Computed values

1. Ti2CrB6 (P6/mmm, #191): r²SCAN with spin–orbit coupling spin magnetisation 0.32 T
2. FeCo5 (P4/mmm): r²SCAN with spin–orbit coupling spin magnetisation 2.10 T
3. MnNiAs (F-43m): r²SCAN with spin–orbit coupling spin magnetisation 1.06 T
4. Co5IrPt6 (Immm, #71): r²SCAN with spin–orbit coupling spin magnetisation 0.95 T
5. VFeCo2 (P4/mmm): r²SCAN with spin–orbit coupling spin magnetisation 0.74 T
6. Co2MnAl (P4/mmm, #123): r²SCAN with spin–orbit coupling spin magnetisation 1.05 T; vs observed: Co2MnAl (Fm-3m): saturation magnetisation = 0.988 T (bulk)
7. Y2Co7B3 (P6/mmm): r²SCAN with spin–orbit coupling spin magnetisation 0.48 T; vs observed: saturation moment per atom = 0.11 μB
8. ScVPd14 (P4/mmm, #123): r²SCAN with spin–orbit coupling spin magnetisation 0.05 T
9. NiCu (I41/amd): r²SCAN with spin–orbit coupling spin magnetisation 0.23 T
10. Ni6ZnAl (P-6m2): r²SCAN with spin–orbit coupling spin magnetisation 0.33 T
11. Ca2CrNi3P4 (P-4m2, #115): r²SCAN with spin–orbit coupling spin magnetisation 0.21 T
12. Co14RhIr (P4/mmm, #123): r²SCAN with spin–orbit coupling spin magnetisation 1.83 T
13. Zr2Cr3Ir (Cmcm, #63): r²SCAN with spin–orbit coupling spin magnetisation 0.23 T
14. Fe5CuAl6 (Cmmm, #65): r²SCAN with spin–orbit coupling spin magnetisation 0.23 T
15. FePd8Au2 (C2/m, #12): r²SCAN with spin–orbit coupling spin magnetisation 0.40 T